Calculated properties

Compound  Symmetry  Method  Result
Sc3SeS2  Immm, no. 71  MACE-MPA-0 (machine-learned potential)  unit cell volume (12 atoms) 222.4 Å³
low-cristobalite AlPO4  C222_1, no. 20  DFT-PBEsol  unit cell volume (24 atoms) 367.7 Å³; volume per atom 15.32 Å³
SnGeO4  I4_1md, no. 109  DFT (LDA)  unit cell volume (24 atoms) 249.9 Å³
Sc4BSe3  R-3m, no. 166  DFT-r2SCAN  unit cell volume (hexagonal axes, Z = 3) 461.5 Å³; volume per atom 19.23 Å³
W3Ti  Pmm2, no. 25  DFT-PBEsol  unit cell volume 126.9 Å³; number of atoms in the cell 8
CdIn2GeN4  I-42m  HSEsol  unit cell volume (Z = 2) 222.9 Å³
MoTe2  P-6m2, no. 187  rVV10  unit cell volume (3 atoms) 86.87 Å³
Pb2TiTaO6  P4/mmm, no. 123  DFT-PBEsol  unit cell volume 126.3 Å³; number of atoms in the cell 10
CsKC4N6  C2/c  DFT-r2SCAN  unit cell volume 1782 Å³; number of formula units Z 8; volume per atom 18.56 Å³
WRe3  Pmma  PET-OMAD-S (machine-learned potential)  unit cell volume (8 atoms) 119.8 Å³
CdZn2S3  P3m1, no. 156  PET-OMat-S (machine-learned potential)  unit cell volume (12 atoms) 265.2 Å³
NiAl3Ge3  Cmcm, no. 63  DFT-r2SCAN  unit cell volume 523.9 Å³; number of formula units Z 4
TaMoN2  P-3m1, no. 164  DFT-PBE  unit cell volume 41.89 Å³; number of formula units Z 1
Cs2SiCl4  Pnma, no. 62  r2SCAN+rVV10  unit cell volume 938.0 Å³; number of atoms in the cell 28
chernovite (YAsO4)  -  DFT-PBEsol  unit cell volume 314.3 Å³; number of atoms in the cell 24
cubic AlSb  -  DFT-r2SCAN  unit cell volume (8 atoms) 236.5 Å³; volume per atom 29.56 Å³
C8H16Cl2S2Se  C2/c  r2SCAN+rVV10  unit cell volume (116 atoms) 1182 Å³
Cr6MnFe  P4/mmm, no. 123  DFT-r2SCAN  unit cell volume 102.3 Å³; number of atoms in the cell 8
Mg2BeCd3Te6  P3m1, no. 156  DFT-r2SCAN  unit cell volume 392.2 Å³; number of atoms in the cell 12
ScNbMn4  R3m  DFT-r2SCAN  unit cell volume (hexagonal axes) 281.3 Å³; number of formula units Z 3
CsK2GaBr4  Cmcm, no. 63  r2SCAN+rVV10  unit cell volume (Z = 4) 1197 Å³
CdZnTe2  P3m1  PET-OMat-S (machine-learned potential)  unit cell volume 131.5 Å³; number of formula units Z 1; volume per atom 32.89 Å³
Rb2LaBrF4  P4/mmm  r2SCAN+D3  unit cell volume 174.2 Å³; number of atoms in the cell 8; volume per atom 21.77 Å³
Rb2Pd2PbSn  Pm, no. 6  DFT-PBEsol  unit cell volume (Z = 1) 188.9 Å³